Calculated properties

compound; symmetry; theory; result
Pd8Sb2Sn; C2/m, #12; r2SCAN; "5s orbital population per Sb atom (occupied states) 1.6; centroid of the occupied Sb 5s PDOS (E_F = 0) -10.23 eV; 5p orbital population per Sb atom (occupied states) 3.2; centroid of the occupied Sb 5p PDOS (E_F = 0) -4.47 eV"
AgCu2Zn2; C2/m, #12; r2SCAN; "3d orbital population per Cu atom (occupied states) 9.8; centroid of the occupied Cu 3d PDOS (E_F = 0) -3.07 eV; 4d orbital population per Ag atom (occupied states) 9.8; centroid of the occupied Ag 4d PDOS (E_F = 0) -5.56 eV; 3d orbital population per Zn atom (occupied states) 10; centroid of the occupied Zn 3d PDOS (E_F = 0) -7.76 eV"
Be3O4Sr; P-62c, #190; r2SCAN; "2p orbital population per O atom (occupied states) 5.1; mean energy of the filled oxygen 2p states measured from the valence band edge -2.28 eV"
Ag3Au2Zn9; C2/m, #12; r2SCAN; "4d orbital population per Ag atom (occupied states) 9.9; centroid of the occupied Ag 4d PDOS (E_F = 0) -5.26 eV; 5d orbital population per Au atom (occupied states) 9.8; centroid of the occupied Au 5d PDOS (E_F = 0) -5.20 eV; 3d orbital population per Zn atom (occupied states) 10; centroid of the occupied Zn 3d PDOS (E_F = 0) -7.86 eV"
Al3Ta5; C2/m, #12; r2SCAN; "5d orbital population per Ta atom (occupied states) 4.1; centroid of the occupied Ta 5d PDOS (E_F = 0) -2.00 eV; 3p orbital population per Al atom (occupied states) 2.4; centroid of the occupied Al 3p PDOS (E_F = 0) -2.92 eV"
AlCeCu4; Cmmm, #65; r2SCAN; "3p orbital population per Al atom (occupied states) 2.6; centroid of the occupied Al 3p PDOS (E_F = 0) -2.97 eV"
BaGaSnZn2; I4mm, #107; r2SCAN; "4p orbital population per Ga atom (occupied states) 3.1; centroid of the occupied Ga 4p PDOS (E_F = 0) -2.36 eV; 5s orbital population per Sn atom (occupied states) 1.6; centroid of the occupied Sn 5s PDOS (E_F = 0) -7.34 eV; 5p orbital population per Sn atom (occupied states) 3.8; centroid of the occupied Sn 5p PDOS (E_F = 0) -2.31 eV"
Mn2Si2U; I4/mmm, #139; r2SCAN; "6d orbital population per U atom (occupied states) 3.0; centroid of the occupied U 6d PDOS (E_F = 0) -2.96 eV; 5f orbital population per U atom (occupied states) 2.9; centroid of the occupied U 5f PDOS (E_F = 0) -0.55 eV; 3d orbital population per Mn atom (occupied states) 5.7; centroid of the occupied Mn 3d PDOS (E_F = 0) -2.59 eV"
SrSc2Se4; Cmcm; r2SCAN+rVV10; "3d orbital population per Sc atom (occupied states) 1.6; 4p orbital population per Se atom (occupied states) 4.9; mean energy of the filled selenium 4p states measured from the valence band edge -2.31 eV"
F4H7N; R3c, #161; r2SCAN+rVV10; "2p orbital population per N atom (occupied states) 4.2; mean energy of the filled nitrogen 2p states measured from the valence band edge -4.25 eV; 1s orbital population per H atom (occupied states) 0.4; mean energy of the filled hydrogen 1s states measured from the valence band edge -4.52 eV; 2p orbital population per F atom (occupied states) 5.6; mean energy of the filled fluorine 2p states measured from the valence band edge -1.12 eV"
C54 TiSi2; Fddd; r2SCAN; "3d orbital population per Ti atom (occupied states) 3.2; centroid of the occupied Ti 3d PDOS (E_F = 0) -1.90 eV; 3p orbital population per Si atom (occupied states) 2.8; centroid of the occupied Si 3p PDOS (E_F = 0) -4.00 eV"
AlCrIrV; F-43m, #216; r2SCAN; "3p orbital population per Al atom (occupied states) 2.5; centroid of the occupied Al 3p PDOS (E_F = 0) -4.09 eV"
As4Cu2Mn2Sr3; P-3m1, #164; r2SCAN; "3d orbital population per Mn atom (occupied states) 5.5; mean energy of the filled manganese 3d states measured from the valence band edge -3.81 eV; 3d orbital population per Cu atom (occupied states) 9.8; mean energy of the filled copper 3d states measured from the valence band edge -3.25 eV; 4s orbital population per As atom (occupied states) 1.7; mean energy of the filled arsenic 4s states measured from the valence band edge -11.32 eV"
FeO2Sb; R-3m, #166; r2SCAN+U; "2p orbital population per O atom (occupied states) 5.1; centroid of the occupied O 2p PDOS (E_F = 0) -4.61 eV"
AgSr3Zn; P21/m, #11; r2SCAN; "4d orbital population per Ag atom (occupied states) 9.9; centroid of the occupied Ag 4d PDOS (E_F = 0) -4.93 eV; 3d orbital population per Zn atom (occupied states) 10; centroid of the occupied Zn 3d PDOS (E_F = 0) -7.32 eV"
CeCoCsS3; Cmcm, #63; r2SCAN+rVV10; "5p orbital population per Cs atom (occupied states) 6.0; centroid of the occupied Cs 5p PDOS (E_F = 0) -8.87 eV; 5d orbital population per Ce atom (occupied states) 2.1; 4f orbital population per Ce atom (occupied states) 1.1; centroid of the occupied Ce 4f PDOS (E_F = 0) -0.86 eV; 3d orbital population per Co atom (occupied states) 7.5"
Al8Pd2Zn; C2/m, #12; r2SCAN; "4d orbital population per Pd atom (occupied states) 9.3; centroid of the occupied Pd 4d PDOS (E_F = 0) -4.77 eV; 3d orbital population per Zn atom (occupied states) 9.9; centroid of the occupied Zn 3d PDOS (E_F = 0) -8.17 eV; 3p orbital population per Al atom (occupied states) 2.2; centroid of the occupied Al 3p PDOS (E_F = 0) -4.40 eV"
RbS5Tl; Cm, #8; r2SCAN+rVV10; "4p orbital population per Rb atom (occupied states) 6.0; mean energy of the filled rubidium 4p states measured from the valence band edge -10.73 eV; 6s orbital population per Tl atom (occupied states) 1.9; mean energy of the filled thallium 6s states measured from the valence band edge -4.44 eV; 6p orbital population per Tl atom (occupied states) 1.0; 3p orbital population per S atom (occupied states) 4.3"
Ba2F2O; Ibam, #72; r2SCAN; "5p orbital population per Ba atom (occupied states) 5.9; mean energy of the filled barium 5p states measured from the valence band edge -10.59 eV; 2p orbital population per O atom (occupied states) 5.5; mean energy of the filled oxygen 2p states measured from the valence band edge -0.25 eV; 2p orbital population per F atom (occupied states) 5.8; mean energy of the filled fluorine 2p states measured from the valence band edge -3.29 eV"
LaP6N12H4; Aem2; r2SCAN; "2p orbital population per N atom (occupied states) 3.8; mean energy of the filled nitrogen 2p states measured from the valence band edge -7.03 eV; 1s orbital population per H atom (occupied states) 0.2; mean energy of the filled hydrogen 1s states measured from the valence band edge -10.07 eV"
Ge8Ni13Zn; P3121, #152; r2SCAN; "4p orbital population per Ge atom (occupied states) 3.1; centroid of the occupied Ge 4p PDOS (E_F = 0) -4.65 eV"
GaY2; Pnma, #62; r2SCAN; "4d orbital population per Y atom (occupied states) 1.9; centroid of the occupied Y 4d PDOS (E_F = 0) -1.35 eV; 4s orbital population per Ga atom (occupied states) 1.2; centroid of the occupied Ga 4s PDOS (E_F = 0) -6.09 eV; 4p orbital population per Ga atom (occupied states) 2.6; centroid of the occupied Ga 4p PDOS (E_F = 0) -1.43 eV"
HgI3Li; Cmc21, #36; r2SCAN+rVV10; "5d orbital population per Hg atom (occupied states) 10; mean energy of the filled mercury 5d states measured from the valence band edge -6.13 eV; 5p orbital population per I atom (occupied states) 5.5; mean energy of the filled iodine 5p states measured from the valence band edge -1.44 eV"
LiGdP4O12 (lithium gadolinium tetraphosphate); C2/c, #15; r2SCAN; "2p orbital population per O atom (occupied states) 5.0; mean energy of the filled oxygen 2p states measured from the valence band edge -2.54 eV"
AuInLu; P-62m, #189; r2SCAN; "5s orbital population per In atom (occupied states) 1.1; centroid of the occupied In 5s PDOS (E_F = 0) -6.24 eV; 5p orbital population per In atom (occupied states) 2.5; centroid of the occupied In 5p PDOS (E_F = 0) -3.07 eV"
NiPTa; P21/m, #11; r2SCAN; "5d orbital population per Ta atom (occupied states) 4.3; centroid of the occupied Ta 5d PDOS (E_F = 0) -3.64 eV; 3d orbital population per Ni atom (occupied states) 8.8; centroid of the occupied Ni 3d PDOS (E_F = 0) -2.91 eV; 3p orbital population per P atom (occupied states) 3.7; centroid of the occupied P 3p PDOS (E_F = 0) -6.12 eV"
AlCa2Rh2; Immm, #71; r2SCAN; "4d orbital population per Rh atom (occupied states) 8.8; centroid of the occupied Rh 4d PDOS (E_F = 0) -2.11 eV; 3p orbital population per Al atom (occupied states) 2.2; centroid of the occupied Al 3p PDOS (E_F = 0) -2.85 eV"
C24H32CuN8O4S2; P-1, #2; r2SCAN+rVV10; "2p orbital population per N atom (occupied states) 3.5; mean energy of the filled nitrogen 2p states measured from the valence band edge -4.70 eV; 1s orbital population per H atom (occupied states) 0.7; mean energy of the filled hydrogen 1s states measured from the valence band edge -5.60 eV; 3d orbital population per Cu atom (occupied states) 9.2; mean energy of the filled copper 3d states measured from the valence band edge -2.05 eV"
CoLaN3; P-1, #2; r2SCAN; "2p orbital population per N atom (occupied states) 3.4; mean energy of the filled nitrogen 2p states measured from the valence band edge -5.45 eV"
Sr2PdCmO6; P21/c, #14; r2SCAN; "4d orbital population per Pd atom (occupied states) 7.8; centroid of the occupied Pd 4d PDOS (E_F = 0) -3.86 eV; Cm 6d orbital occupancy per atom 1.5; Cm 6d band centre vs. E_F (occupied states) -3.34 eV; Cm 5f orbital occupancy per atom 6.9; Cm 5f band centre vs. E_F (occupied states) -1.89 eV"
CoCuKSe3; P21/m, #11; r2SCAN; "4p orbital population per Se atom (occupied states) 4.7; centroid of the occupied Se 4p PDOS (E_F = 0) -3.18 eV"
Sr3Ag2Au4; C2/m; r2SCAN; "4d orbital population per Ag atom (occupied states) 9.9; centroid of the occupied Ag 4d PDOS (E_F = 0) -4.87 eV; 5d orbital population per Au atom (occupied states) 9.8; centroid of the occupied Au 5d PDOS (E_F = 0) -4.51 eV"